Computed values

Ti2Mo6CN3 [C2], O_{N} defect (next to 6 Mo), 1/9 substitution / LDA / density of states within about 0.4 eV of the Fermi level: 0.493 states/eV per atom
Ca-Pt-Au compound Ca7Pt2Au2 [Imm2] / r²SCAN / states at the Fermi level: 0.42 per eV per atom
Ce(TeO3)2 [P21/c] / r²SCAN / hole mass (along b): 4.3 m_e / hole mass (at 13° from the normal to the bc plane): 5.3 m_e / hole mass (at 13° from c): 7.0 m_e
iron cobalt hydride Fe2Co6H [Fm-3m] / r²SCAN / density: 8.56 g/cm³ / energy above competing phases: 119 meV/atom / cohesive energy: 4.43 eV/atom / states at Fermi level: 0.65 per eV per atom
barium palladium arsenide BaPd2As2 [I4/mmm] / r²SCAN / states at the Fermi level per eV per atom of its element (Ba 5d): 0.28 / states at the Fermi level per eV per atom of its element (Pd 4d): 0.28 / states at the Fermi level per eV per atom of its element (As 4s): 0.040 / states at the Fermi level per eV per atom of its element (As 4p): 0.48
Mn2Co2Pd2GaAl [P-4m2] / PBEsol+DMFT / largest lasting moment of a d shell in the paramagnet: 3.736 μB / largest instantaneous moment of a d shell: 3.858 μB
indium aluminum nitride InAl3N4 [Cm], V_{Al} defect, 2a site at (0.75, 0, 0.09) / HSE06 (remark: further charges may be stable) / transition level above valence band (-1/-2): 1.72 eV / transition level below conduction band (-1/-2): 1.78 eV / transition level above valence band (-2/-3): 2.23 eV / transition level below conduction band (-2/-3): 1.28 eV
Rb3AsS4 [I-43m] / r2SCAN+rVV10 / nearest neighbours (As–S): 2.19 Å / nearest neighbours (Rb–S): 3.22 Å
KAs4O6I [P6/mmm] / r2SCAN and r2SCAN+rVV10 / highest polar longitudinal frequency: 699 cm-1
potassium zinc bromide K3ZnBr5 [I4/mcm] / r2SCAN+rVV10 shifted to the HSE06 gap / refractive index at 589 nm (across c): 1.76 / refractive index at 589 nm (along c): 1.77
CuAl2Si2O7F2 [Pnma], for T = 600 K / r²SCAN / frequency below which heat is carried (50%): 76 cm-1 / frequency below which heat is carried (90%): 268 cm-1
Y-Ag-Sn compound Y3Ag2Sn [Cmmm] / r²SCAN / mean Bader charge (Y): 1.56 e / mean Bader charge (Ag): -1.48 e / mean Bader charge (Sn): -1.73 e
BaZn4Sn3 [P4/mmm] / r²SCAN / states at Fermi level with spin-orbit coupling: 0.27 per eV per atom
Zn2GaPN4 [I-4] / r²SCAN / energy above hull: 12 meV/atom / cohesive energy: 4.14 eV/atom / density: 5.63 g/cm³
Zn7S2Se2Te3 [R3m] / PBEsol / hole mass (harmonic mean over directions): 0.235 m_e
beryllium zinc sulfide BeZn4S5 [I-4m2], under biaxial strain of +1.2% in the (001) plane / r²SCAN / volume: 19 Å³ per atom